First-principles data

Calculations on the V_Nb (q = 0) defect in WNbS4 (P-6m2) (24-atom cell) with r2SCAN+D3(BJ) yield a mean radial shift ⟨Δr⟩ of the defect's first neighbours (negative if inward) of 0.043 Å and a maximum displacement of a host atom from its unrelaxed position of 0.068 Å.
With r2SCAN meta-GGA, we obtain for the V_Al (q = 0) defect in Ta2Ir2AlSb (Fdd2) (24-atom cell) a mean radial shift ⟨Δr⟩ of the defect's first neighbours (negative if inward) of 0.046 Å and a maximum displacement of a host atom from its unrelaxed position of 0.052 Å.
Calculations on the Ta_Nb (q = 0) defect (site 2 of 2) in Ta4Nb2TiC7 (Cm) (42-atom cell) with r2SCAN meta-GGA yield a mean radial shift ⟨Δr⟩ of the defect's first neighbours (negative if inward) of -0.019 Å and a maximum displacement of a host atom from its unrelaxed position of 0.025 Å.
Calculations on the V_Zr (q = 0) defect in ZrPd5As (P4/mmm) (28-atom cell) with r2SCAN meta-GGA yield a mean radial shift ⟨Δr⟩ of the defect's first neighbours (negative if inward) of -0.015 Å and a maximum displacement of a host atom from its unrelaxed position of 0.015 Å.
With r2SCAN meta-GGA, we obtain for the V_Ni (q = 0) defect (8-fold site) in Ni3Si4 (P-1) (35-atom cell) a mean radial shift ⟨Δr⟩ of the defect's first neighbours (negative if inward) of -0.050 Å and a maximum displacement of a host atom from its unrelaxed position of 0.190 Å.
Calculations on a neutral O vacancy (site 1 of 4) in MgO8Cl2 (P21/c) (44-atom cell) with HSE06 hybrid DFT yield a mean radial shift ⟨Δr⟩ of the defect's first neighbours (negative if inward) of 0.048 Å and a maximum displacement of a host atom from its unrelaxed position of 0.330 Å.
Calculations on the Y_Fe (q = 0) defect (site 1 of 2) in YFe6Ga6 (Immm) (26-atom cell) with DFT (PBEsol) yield a mean radial shift ⟨Δr⟩ of the defect's first neighbours (negative if inward) of 0.149 Å and a maximum displacement of a host atom from its unrelaxed position of 0.350 Å.
With r2SCAN meta-GGA, we obtain for the V_Ru (q = 0) defect in hcp Ru (P6_3/mmc) (36-atom cell) a mean radial shift ⟨Δr⟩ of the defect's first neighbours (negative if inward) of -0.002 Å and a maximum displacement of a host atom from its unrelaxed position of 0.026 Å.
With r2SCAN meta-GGA, we obtain for the V_Ge (q = 0) defect (site 1 of 3) in ZrNbNi2Ge4 (P4mm) (32-atom cell) a mean radial shift ⟨Δr⟩ of the defect's first neighbours (negative if inward) of -0.155 Å and a maximum displacement of a host atom from its unrelaxed position of 0.160 Å.
Calculations on a neutral Sr vacancy in BaSrFeO4 (Cmcm) (28-atom cell) with r2SCAN meta-GGA yield a mean radial shift ⟨Δr⟩ of the defect's first neighbours (negative if inward) of 0.117 Å and a maximum displacement of a host atom from its unrelaxed position of 0.217 Å.
Calculations on the Ti_Ta (q = 0) defect (next to 1 Ti and 7 W) in TiTa6W5 (Immm) (24-atom cell) with r2SCAN meta-GGA yield a mean radial shift ⟨Δr⟩ of the defect's first neighbours (negative if inward) of -0.001 Å and a maximum displacement of a host atom from its unrelaxed position of 0.019 Å.
With r2SCAN meta-GGA, we obtain for the V_S (q = 0) defect in NiTeS2 (R-3m) (28-atom cell) a mean radial shift ⟨Δr⟩ of the defect's first neighbours (negative if inward) of -0.047 Å and a maximum displacement of a host atom from its unrelaxed position of 0.745 Å.
Calculations on the V_S (q = 0) defect (next to 2 Sn and 1 Th) in Rb2ThSnS4 (P2/m) (32-atom cell) with HSE06 hybrid DFT yield a mean radial shift ⟨Δr⟩ of the defect's first neighbours (negative if inward) of -0.163 Å and a maximum displacement of a host atom from its unrelaxed position of 0.397 Å.
With r2SCAN meta-GGA, we obtain for the v_W (q = 0) defect (14-fold site) in V4W3 (I4/mmm) (35-atom cell) a mean radial shift ⟨Δr⟩ of the defect's first neighbours (negative if inward) of -0.033 Å and a maximum displacement of a host atom from its unrelaxed position of 0.072 Å.
With r2SCAN meta-GGA, we obtain for the v_Ta (q = 0) defect (site 3 of 3) in Ta3V4Sn (P4/mmm) (32-atom cell) a mean radial shift ⟨Δr⟩ of the defect's first neighbours (negative if inward) of -0.111 Å and a maximum displacement of a host atom from its unrelaxed position of 0.114 Å.
With r2SCAN meta-GGA, we obtain for the V_Sr (q = 0) defect in SrAgIn2 (Cmcm) (32-atom cell) a mean radial shift ⟨Δr⟩ of the defect's first neighbours (negative if inward) of -0.085 Å and a maximum displacement of a host atom from its unrelaxed position of 0.211 Å.
Calculations on the V_Zn (q = 0) defect (site 1 of 6) in MgCdZn6O8 (Pm) (32-atom cell) with r2SCAN meta-GGA yield a mean radial shift ⟨Δr⟩ of the defect's first neighbours (negative if inward) of 0.191 Å and a maximum displacement of a host atom from its unrelaxed position of 0.201 Å.
Calculations on the V_Bi (q = 0) defect in anti-ThCr2Si2-type La2BiO2 (25-atom cell) with r2SCAN meta-GGA yield a mean radial shift ⟨Δr⟩ of the defect's first neighbours (negative if inward) of -0.036 Å and a maximum displacement of a host atom from its unrelaxed position of 0.154 Å.
Calculations on a neutral Pd vacancy in BaPdTe (P63/mmc) (24-atom cell) with r2SCAN meta-GGA yield a mean radial shift ⟨Δr⟩ of the defect's first neighbours (negative if inward) of -0.010 Å and a maximum displacement of a host atom from its unrelaxed position of 0.028 Å.
With HSE06 hybrid DFT, we obtain for the V_Te (q = 0) defect in RbAg3Te2 (P-3m1) (36-atom cell) a mean radial shift ⟨Δr⟩ of the defect's first neighbours (negative if inward) of 0.151 Å and a maximum displacement of a host atom from its unrelaxed position of 0.407 Å.
Calculations on the V_As (q = 0) defect (4-fold site) in Ba2Ag4BiAs3 (P-4m2) (30-atom cell) with r2SCAN meta-GGA yield a mean radial shift ⟨Δr⟩ of the defect's first neighbours (negative if inward) of 0.177 Å and a maximum displacement of a host atom from its unrelaxed position of 0.212 Å.
With r2SCAN meta-GGA, we obtain for the V_In (q = 0) defect in Ti4InGeC2 (P-6m2) (32-atom cell) a mean radial shift ⟨Δr⟩ of the defect's first neighbours (negative if inward) of 0.003 Å and a maximum displacement of a host atom from its unrelaxed position of 0.021 Å.
With r2SCAN meta-GGA, we obtain for the V_Sc (q = 0) defect in ScMnGe (P31m) (27-atom cell) a mean radial shift ⟨Δr⟩ of the defect's first neighbours (negative if inward) of -0.009 Å and a maximum displacement of a host atom from its unrelaxed position of 0.104 Å.
Calculations on the V_Sb (q = 0) defect (site 3 of 7) in In4Ga4PSb7 (Pm) (32-atom cell) with r2SCAN meta-GGA yield a mean radial shift ⟨Δr⟩ of the defect's first neighbours (negative if inward) of -0.443 Å and a maximum displacement of a host atom from its unrelaxed position of 1.005 Å.